Calculations on CdSb2 in I4122 (at 600 K) with r2SCAN+rVV10 yield a lattice thermal conductivity along the a axis of 0.66 W/(m·K), a phonon thermal conductivity along b of 0.66 W/(m·K) and a κ_L along c of 1.2 W/(m·K).